DFT results

Q: What does r2SCAN+rVV10 shifted to the HSE06 gap give for Na2HoPuTe4 (P2/m)?
A: The refractive index at 589 nm for light polarized nearly perpendicular to the ab plane is 2.65, the refractive index at 589 nm for light polarized along b is 2.86 and the refractive index n at 4° from [100] (λ = 589 nm) is 2.95.

Task: estimate the DFT (r2SCAN) result for a disordered solid solution of Zr5ZnSn2.167Sb0.833 (P6_3/mcm).
Answer: formation energy per atom -0.70 eV per atom

Q: What does hybrid DFT (HSE06) give for tetragonal Li2SrNb2O7 (I4/mmm)?
A: The calculated Eg is 3.00 eV.

Q: What does MACE-MPA-0 (machine-learned potential) give for TiNbAl4 (F-43m)?
A: The arithmetic mean of the Voigt and Reuss shear moduli is 91.65 GPa, the VRH Young's modulus is 231.4 GPa, the C11 is 281.2 GPa, the C12 is 103.0 GPa, the C44 is 93.38 GPa and the Hill-averaged Poisson ratio is 0.263.

Q: What does DFT (r2SCAN) give for triclinic Cs4BiSb3 (P-1)?
A: The magnetic moment is 0.00 μB/atom.

Task: estimate the SevenNet-l3i5+D3(BJ) (machine-learned potential) result for triclinic NO2 (P-1) (at 8 GPa).
Answer: frequency of the lowest Γ-point optical mode (negative values denote imaginary frequencies) 142.4 cm-1

Q: What does r2SCAN with spin–orbit coupling give for hexagonal Na3As (P6_3/mmc) (remark: The undoped crystal's own electrons and holes change the coefficient by 10 μV/K or more up to 10¹⁸ per cm³ at 600 K and up to 10¹⁹ at 900 K, and the second set's often at heavier doping and lower temperature too. Those values, of which some even have their sign reversed, hang on the gap, and on giving electrons and holes the same relaxation time. r2SCAN usually makes a gap too narrow. HSE06 gives these bands a gap of 0.66 eV)?
A: The σa/τ (undoped, 600 K) is 0.016 ×10¹⁸ per Ω m s, the σa/τ (undoped, 900 K) is 0.21 ×10¹⁸ per Ω m s, the c-axis electrical conductivity per relaxation time σ/τ of the undoped material at 600 K is 0.015 ×10¹⁸ per Ω m s and the c-axis electrical conductivity per relaxation time σ/τ of the undoped material at 900 K is 0.21 ×10¹⁸ per Ω m s.

Q: What does DFT (r2SCAN) give for Mg3Ir8B6 (Fmmm)?
A: The per-atom electron population of the occupied Ir(5d) states is 8.0, the Ir 5d-band center vs. EF (occupied states) is -3.69 eV, the per-atom electron population of the occupied B(2p) states is 2.6 and the B 2p-band center vs. EF (occupied states) is -4.99 eV.

Task: estimate the DFT (PBEsol) result for trigonal Rh2In3 (P-3m1) (-2.4% uniaxial strain along [0001]).
Answer: average DOS within approximately ±0.2 eV of the Fermi level 0.654 states/eV per atom, strain energy Es 7.535 meV per atom and uniaxial stress (tension positive) -5.565 GPa

Task: estimate the DFT (r2SCAN) result for monoclinic Nb2S5 (C2/c).
Answer: formation energy per atom -0.90 eV per atom

Q: What does DFT (r2SCAN) give for the (110) surface plane of tetragonal IrCo4Al5 (P4/mmm) (8.1 Å film)?
A: The work function is 4.99 eV.

Task: estimate the DFT (r2SCAN) result for PrRu2P2 (I4/mmm).
Answer: bulk modulus K 122 GPa